{"compound": "triclinic PdSCl2", "space_group": "P-1, no. 2", "method": "r2SCAN+rVV10", "unit cell volume (8 atoms) [Å³]": 178.0}
{"compound": "monoclinic MgAl2O4 (magnesium aluminate)", "space_group": "P21/m, no. 11", "method": "DFT-r2SCAN", "unit cell volume (Z = 4) [Å³]": 263.2, "volume per atom [Å³]": 9.400}
{"compound": "rhombohedral Hf2V3Rh", "space_group": "R-3m, no. 166", "method": "DFT-HSE06", "unit cell volume (hexagonal axes) [Å³]": 288.5, "number of atoms in the cell": 18}
{"compound": "CoSb3", "space_group": "Im-3", "method": "LAK", "unit cell volume [Å³]": 786.4, "number of atoms in the cell": 32}
{"compound": "trigonal AgGeIO6", "space_group": "P312, no. 149", "method": "r2SCAN+rVV10", "unit cell volume [Å³]": 113.5, "number of atoms in the cell": 9}
{"compound": "cubic Ca2As2O7 (calcium pyroarsenate)", "space_group": "Fd-3m, no. 227", "method": "DFT-r2SCAN", "unit cell volume (Z = 8) [Å³]": 947.8}
{"compound": "PbSr4O5", "space_group": "C2/m", "method": "DFT-PBEsol", "unit cell volume [Å³]": 339.8, "number of formula units Z": 2}
{"compound": "orthorhombic NaAs", "space_group": "P212121, no. 19", "method": "DFT (LDA)", "unit cell volume [Å³]": 366.4, "number of atoms in the cell": 16}
{"compound": "rhombohedral CdTcF6", "space_group": "R-3, no. 148", "method": "DFT-r2SCAN", "unit cell volume (hexagonal axes, 24 atoms) [Å³]": 346.1}
{"compound": "NbFePtPd", "space_group": "I-4m2", "method": "PET-OMat-S (machine-learned potential)", "unit cell volume [Å³]": 120.9, "number of atoms in the cell": 8}
{"compound": "orthorhombic Pr2Al5Si", "space_group": "Amm2, no. 38", "method": "DFT-r2SCAN", "unit cell volume [Å³]": 334.9, "number of formula units Z": 2}
{"compound": "tetragonal Ga4CO4", "space_group": "I-4, no. 82", "method": "PET-MAD-S 1.6 (machine-learned potential)", "unit cell volume [Å³]": 232.6, "number of atoms in the cell": 18}